First-principles data

Calculations on B and Ni on each other's sites in Zn₂Ni₂₁B₂₀ (I4/mmm) (charge: 0) with r²SCAN yield an antisite pair formation energy (nearby sites) of 1.47 eV.
Calculations on SrSi₂B₂O₈ (Pnma) with r²SCAN yield a shear elastic modulus of 63 GPa and a modulus of elasticity in tension of 155 GPa.
Calculations on Bi₄Te₃S₃ (R3m) with r2SCAN+rVV10 with the gap of HSE06, with independent particles yield an extinction coefficient k of the film at 248 nm of 2.72 and an optical constant n of the film at a wavelength of 248 nm of 0.85.
With r²SCAN, we obtain for NbZrO₄F (Cc) a shear elastic modulus of 51 GPa and a modulus of elasticity in tension of 129 GPa.